We ran DFT-r2SCAN on Sn<sub>2</sub>Ga<sub>3</sub>Fe<sub>5</sub> in No. 63 and found that its energy above the convex hull is 130 meV per atom, its cohesive energy is 3.80 eV atom⁻¹, its electronic DOS g(E<sub>F</sub>) is 0.49 per eV per atom, its band-structure Sommerfeld coefficient γ<sub>band</sub> is 11.5 mJ/(mol K²), its ρ is 7.87 g/cm^3 and its heat of formation with spin-orbit effects included is 0.034 eV atom⁻¹.